{"formula": "GaAu₃Ca", "sg": "Pa3̄", "case": "Sn at infinite dilution", "xc": "DFT-r2SCAN", "remark": "it replaces Ga", "ΔH_soln (at solute saturation) [eV]": 0.12, "volume change [Å³ per solute atom]": 4.4}
{"formula": "HfMnSr₂O₆", "sg": "C2/m", "xc": "r2SCAN+U", "electron DOS effective mass [m_e]": 2.3, "effective DOS Nc (T = 300 K) [cm⁻³]": 8.7e+19, "energy of the next same-spin conduction band above the lowest conduction band [eV]": 0.01, "effective mass of holes [m_e]": 2.1, "density of states effective mass of holes [m_e]": 5.3, "effective density of states in the valence band at 300 K [cm⁻³]": 3e+20}
{"formula": "NaNpO₅C", "sg": "Pmn2₁", "xc": "DFT-r2SCAN", "elastic stiffness C11 [GPa]": 199, "elastic stiffness C12 [GPa]": 55.4, "elastic stiffness C13 [GPa]": 8.6, "elastic stiffness C22 [GPa]": 130, "elastic stiffness C23 [GPa]": 20.3, "elastic stiffness C33 [GPa]": 27.8}
{"formula": "In₃AsP₂", "sg": "Cc", "xc": "r2SCAN+rVV10", "electron m* at 25° relative to the c axis [m_e]": 0.062, "conduction-band effective mass 25° off the bc-plane normal [m_e]": 0.062, "electron effective mass along b [m_e]": 0.062}
{"formula": "As₄S₃₀", "sg": "R3", "xc": "DFT-HSE06", "calculated smallest direct gap [eV]": 3.44}
{"formula": "Mo₂Zr₂CN₃", "sg": "Imm2", "xc": "DFT-HSE06", "remark": "doubtful: it includes the strain energy of another functional's geometry", "formation energy from the elements [eV atom⁻¹]": -0.7}
{"formula": "Cr₂NbB₄", "sg": "Immm", "xc": "DFT-r2SCAN", "unscreened Drude ħω_p [eV]": 3.59, "lowest plasmon energy [eV]": 23.04, "αs (opaque sample) [%]": 43, "VLT (10 nm film) [%]": 23, "average imaginary part of the interband relative permittivity (800–2500 nm)": 42}
{"formula": "Hf3S4Te2", "sg": "P3m1", "xc": "rVV10", "lowest optical-branch frequency at the BZ center (negative for an imaginary mode) [1/cm]": 17.28}
{"formula": "PdSbAs₂", "sg": "C2/m", "xc": "DFT-r2SCAN", "plasma frequency [eV]": 6.14, "Fermi velocity vF (rms) [×10⁵ m/s]": 9.44, "ρ0 × λ [×10⁻¹⁶ Ω m²]": 13.0, "minimum plasma frequency [eV]": 5.22, "largest principal plasma frequency [eV]": 6.69, "figure of merit ρλ along the optimal transport axis [×10⁻¹⁶ Ω m²]": 11.3}
{"formula": "Al₃GaPt₄La₂", "sg": "P4̄m2", "xc": "DFT-r2SCAN", "density of states at the Fermi level with spin-orbit coupling [per eV per atom]": 0.65}
{"formula": "GaZnKF₆", "sg": "Imma", "xc": "DFT-r2SCAN", "hull distance [meV atom⁻¹]": 22, "E_coh [eV atom⁻¹]": 4.02, "volumetric mass density [g/cc]": 3.60}
{"formula": "Pt₂Mg₃Ca₂", "sg": "C2/m", "xc": "DFT-r2SCAN", "number of electrons in occupied 5d states per Pt atom": 9.5, "occupied Pt 5d band centre relative to EF [eV]": -3.16}